Crystal & Symmetry & System & Theory & Remark & Defect formation energy at mid-gap [eV] \\
\hline
Ba4SeS3 & Cmmm & K on Ba's site, site 4g at 0.24 0 0, in the growth that favours it most & r2SCAN+rVV10 with HSE06 band edges & further charges may be stable & -0.04 \\
Bi$_{10}$Mo$_{3}$O$_{24}$ & C2 & O self-interstitial, at the defect's most favorable μ limit & r2SCAN with HSE06 band edges & further charges may be stable & 0.63 \\
2H-WSe$_{2}$ & - & Ni at an interstitial site, at the defect's most favorable μ limit & r2SCAN+rVV10 with HSE06 band edges & further charges may be stable & 1.11 \\
BaYCuTe$_{3}$ & Cmcm & Mg substitutional on Cu, at the defect's most favorable μ limit & r2SCAN+rVV10 with HSE06 band edges & - & 0.39 \\
AsS$_{2}$ & P2$_{1}$ & As vacancy defect, 2a site (0.27, 0.28, 0.94), most favorable growth conditions for the defect & r2SCAN+rVV10 with HSE06 band edges & From another starting structure this defect rearranged the whole cell, so a lower form exists, its energies are upper limits, and its levels may be wrong & 1.14 \\
zinc-blende GaSb & - & Zn substitutional on Ga, at the defect's most favorable μ limit & r2SCAN+rVV10 with HSE06 band edges & - & -0.20 \\
ordered InAs$_{0.5}$P$_{0.5}$ & P$\bar{4}$m2 & Sn substitutional on In, at the defect's most favorable μ limit & r2SCAN+rVV10 with HSE06 band edges & - & -0.14 \\
antifluorite Mg$_{2}$Ge & - & Al substitutional on Mg, at the defect's most favorable μ limit & r2SCAN with HSE06 band edges & - & 0.29 \\
cuprite Cu$_{2}$O & - & Cd substitutional on Cu, at the defect's most favorable μ limit & r2SCAN with HSE06 band edges & - & 1.43 \\
Ba2MgSi2O7 & C2/c & Li on Mg's site, in the growth that favours it most & r2SCAN with HSE06 band edges & further charges may be stable & 0.04 \\
BaZn$_{3}$Sn$_{4}$O$_{12}$ & Im$\bar{3}$ & Sn-on-Zn antisite defect, at the defect's most favorable μ limit & r2SCAN with HSE06 band edges & further charges may be stable & -2.31 \\
C$_{28}$H$_{20}$Br$_{2}$HgN$_{8}$O$_{2}$ & P$\bar{1}$ & F substitutional on O, assuming phase equilibrium with the bulk decomposition products & r2SCAN+rVV10 with HSE06 band edges & further charges may be stable & 2.01 \\
ordered Mg$_{0.8}$Hg$_{0.2}$S & R3m & F substitutional on S, 3a site (0, 0, 0.95), most favorable growth conditions for the defect & r2SCAN with HSE06 band edges & further charges may be stable & 1.46 \\
Cu$_{2}$MgSnTe$_{4}$ & I$\bar{4}$2m & Mg-on-Sn antisite defect, at the defect's most favorable μ limit & r2SCAN+rVV10 with HSE06 band edges & further charges may be stable & 1.04 \\
Ag$_{2}$CdSiSe$_{2}$S$_{2}$ & C2 & N substitutional on S, at the defect's most favorable μ limit & r2SCAN with HSE06 band edges & - & 2.67 \\
hexagonal-diamond Ge & - & Ga on a lattice site, at the defect's most favorable μ limit & r2SCAN with HSE06 band edges & - & -0.21 \\
Rb$_{2}$Zn$_{2}$AsP & P$\bar{6}$m2 & C substitutional on As, at the defect's most favorable μ limit & r2SCAN+rVV10 with HSE06 band edges & - & 2.60 \\
HoMoB$_{4}$ & Pbam & Si substitutional on B, 4h site at (0.21, 0.81, 0.5), under the most favorable growth conditions for the defect & r2SCAN with HSE06 band edges & further charges may be stable & 0.94 \\
CaTi$_{2}$O$_{5}$ & Pbam & O vacancy defect, 4f position, fractional coordinates 0, 0.5, 0.29, optimal growth conditions for forming this defect & r2SCAN with HSE06 band edges & further charges may be stable & -2.01 \\
CaAgSb & Pnma & Fe substitutional on Ca, at the defect's most favorable μ limit & r2SCAN with HSE06 band edges & - & 1.32 \\
Sr$_{3}$BN$_{3}$ & P4/mmm & C substitutional on N, at (0, 0, 0.34), Wyckoff 2g, synthesis conditions most conducive to this defect & r2SCAN with HSE06 band edges & - & 1.40 \\
LaSb$_{3}$Te$_{6}$ & P2$_{1}$/m & Te self-interstitial, at the defect's most favorable μ limit & r2SCAN+rVV10 with HSE06 band edges & - & 1.21 \\
Li$_{4}$WO$_{5}$ & P$\bar{1}$ & N substitutional on O, 2i site at (0.17, 0.81, 0.57), under the growth conditions most favorable for the defect & r2SCAN with HSE06 band edges & - & 1.53 \\
Cu$_{2}$AlBSe$_{4}$ & I$\bar{4}$ & Si substitutional on Al, at the defect's most favorable μ limit & r2SCAN with HSE06 band edges & - & 1.51 \\
Y$_{2}$Mo$_{3}$O$_{12}$ & Pba2 & Mo-on-Y antisite defect, 4c site (0.19, 0.5, 0.47), most favorable growth conditions for this defect & r2SCAN with HSE06 band edges & - & 1.07 \\
aragonite (CaCO$_{3}$) & - & Cu at an interstitial site, at the defect's most favorable μ limit & r2SCAN with HSE06 band edges & further charges may be stable & 2.75 \\
ordered Hf$_{0.875}$Zr$_{0.125}$O$_{2}$ & P$\bar{1}$ & Hf self-interstitial, at the defect's most favorable μ limit & r2SCAN with HSE06 band edges & further charges may be stable & 0.98 \\
K3VO3S & P21/m & O vacancy, site 4f at 0.05 0.52 0.24, in the growth that favours it most & r2SCAN with HSE06 band edges & - & 1.00 \\
Zn4BeS5 & I-4m2 & N on S's site, site 4f at 0 0.5 0.04, in the growth that favours it most & r2SCAN with HSE06 band edges & - & 1.59 \\
LaCuOSe & P4/nmm & H at an interstitial site, at the defect's most favorable μ limit & r2SCAN with HSE06 band edges & further charges may be stable & 1.94 \\
Li5TlO4 & P42/nmc & F on O's site, site 8g at 0.25 0.13 0.91, in the growth that favours it most & r2SCAN with HSE06 band edges & further charges may be stable & 0.31 \\
Cd$_{2}$SnSiP$_{4}$ & I$\bar{4}$ & O substitutional on P, at the defect's most favorable μ limit & r2SCAN with HSE06 band edges & further charges may be stable & 2.25 \\